DFT results

Compound  Space group  Functional  Remark  Result
LiZnBN2  I-4m2  PBEsol  -  unit cell volume 119.2 Å³; number of atoms in the cell 10
orthorhombic TiV2C2  Immm, no. 71  r2SCAN  -  unit cell volume 110.5 Å³; number of atoms in the cell 10
PtAgCu6  P4/mmm  HSE06  -  unit cell volume 104.9 Å³; number of atoms in the cell 8
Ca2Br3Cl  Pm  MACE-MPA-0 (machine-learned potential)  -  unit cell volume 197.4 Å³; number of atoms in the cell 6
Hg4Zn3Se2Te5  R3m  PBE0+SOC  -  unit cell volume (hexagonal axes) 1286 Å³; number of atoms in the cell 42; volume per atom 30.62 Å³
trigonal In2AlSbAs2  P3m1, no. 156  PBE  -  unit cell volume (6 atoms) 176.7 Å³
Rb4SiO4  P-1  PBEsol  -  unit cell volume (Z = 2) 357.7 Å³
hexagonal Zr2FeAl3  P63/mmc, no. 194  PBEsol  not the ground state  unit cell volume 194.3 Å³; number of formula units Z 2; volume per atom 16.19 Å³
orthorhombic Ag7In  Fmmm, no. 69  PET-OMAD-S (machine-learned potential)  -  unit cell volume (Z = 4) 548.6 Å³
CoPtSi2  Pmn21  PBE  -  unit cell volume 108.6 Å³; number of atoms in the cell 8; volume per atom 13.58 Å³
cubic ZrPdPtTl  F-43m, no. 216  SevenNet-0 (machine-learned potential)  -  unit cell volume 302.0 Å³; number of formula units Z 4
rhombohedral Cu4SbP10  R3m, no. 160  r2SCAN  -  unit cell volume (hexagonal axes, 45 atoms) 810.5 Å³